formula	symmetry	functional	remark	result
C$_{2}$H$_{8}$Co$_{2}$O$_{8}$P$_{2}$	P2$_{1}$/c, monoclinic	r2SCAN+rVV10	-	total magnetic moment per formula unit 0.00 μ_B
CuAl2-type iron distannide	-	WC	other calculations of this phase find no net moment	net magnetic moment 1.46 μB/formula unit